zinc blende aluminum nitride by PBE+D3(BJ) => cell volume 83.23 Å³, number of atoms in the cell 8
LaCuSbO (space group P4/nmm) by DFT-r2SCAN => cell volume 164.4 Å³, number of atoms in the cell 8
alpha-strontium disilicide by DFT-PBEsol => cell volume (12 atoms) 274.3 Å³, volume per atom 22.86 Å³
NiPt2F11 (space group Ibam) by r²SCAN+U+rVV10 => cell volume (Z = 4) 729.7 Å³, volume per atom 13.03 Å³
Li2TaNbO6 (space group R3) by DFT-PBE => cell volume (hexagonal axes, 30 atoms) 325.5 Å³
RbKAg2Se2 (space group P-3m1) by PET-OMat-S+D3(BJ) (machine-learned potential) => cell volume (6 atoms) 167.1 Å³, volume per atom 27.85 Å³
TaNb2V2 (space group Cm) by DFT-HSE06 => cell volume 161.1 Å³, number of atoms in the cell 10, volume per atom 16.11 Å³
Cs2Rb2KCuAs2 (space group R-3m) by DFT-HSE06 => cell volume (hexagonal axes) 877.8 Å³, number of formula units Z 3
CeThN2BrCl (space group P4mm) by DFT-r2SCAN => cell volume 120.1 Å³, number of atoms in the cell 6, volume per atom 20.01 Å³
LaAgGa2Al (space group Imm2) by DFT-PBEsol => cell volume (Z = 2) 201.5 Å³
BiIrF6 (space group R-3) by DFT-r2SCAN => cell volume (hexagonal axes) 358.3 Å³, number of atoms in the cell 24
α-lead(II) fluoride (space group Pnma) by DFT-PBE => cell volume (12 atoms) 203.6 Å³
SmNiSi (space group I41md) by DFT-PBEsol => cell volume 222.6 Å³, number of formula units Z 4, volume per atom 18.55 Å³
SnSi3 (space group P1) by MACE-MPA-0 (machine-learned potential) (remark: doubtful) => cell volume 170.1 Å³, number of atoms in the cell 8, volume per atom 21.26 Å³
Fe2Pt3Pd3 (space group P4mm) by DFT-PBE => cell volume (8 atoms) 118.4 Å³, volume per atom 14.80 Å³
Fe9Al2Ga (space group P-3m1) by HSE03 => cell volume (12 atoms) 155.4 Å³
NiFeO(PO4) (space group Pnma) by r²SCAN+U => cell volume (32 atoms) 346.2 Å³, volume per atom 10.82 Å³
InGaTe3 (space group R3m) by rev-vdW-DF2 => cell volume (hexagonal axes, 15 atoms) 430.8 Å³
HfZrO4 (space group I-4m2) by DFT-PBE => cell volume 172.4 Å³, number of atoms in the cell 12
BaCaTi2O6 (space group Amm2) by DFT-PBE => cell volume 253.5 Å³, number of atoms in the cell 20
AgFeCl6 (space group P21/m) by r²SCAN+U+rVV10 => cell volume (Z = 2) 366.7 Å³
Sc2C3N6 (space group C2/m) by PET-MAD-S 1.6 (machine-learned potential) => cell volume 243.3 Å³, number of atoms in the cell 22
Cd3Se2Te (space group Imm2) by B3LYP => cell volume (12 atoms) 389.8 Å³
NaGaP (space group C2/m) by PET-OMat-S (machine-learned potential) => cell volume 263.4 Å³, number of atoms in the cell 12
ScSbSe3 (space group R3m) by rev-vdW-DF2 => cell volume (hexagonal axes) 382.6 Å³, number of atoms in the cell 15
CaGa2Al2 (space group P4/nmm) by DFT-PBEsol => cell volume 198.0 Å³, number of formula units Z 2
NiGe4 (space group P3121) by SevenNet-0 (machine-learned potential) => cell volume (Z = 3) 259.0 Å³
SrCd2O3 (space group C2/m) by DFT-r2SCAN => cell volume (Z = 4) 342.0 Å³
CuHg2GaS4 (space group I-42m) by r²SCAN+rVV10 => cell volume (Z = 2) 347.7 Å³
cassiterite (tin dioxide) by MS2 => cell volume 72.73 Å³, number of atoms in the cell 6
skutterudite cobalt triphosphide by DFT-r2SCAN => cell volume 454.7 Å³, number of formula units Z 8
cobalt phosphorus trisulfide (space group C2/m) by B3LYP (remark: it relaxed far from the starting structure) => cell volume 685.8 Å³, number of formula units Z 4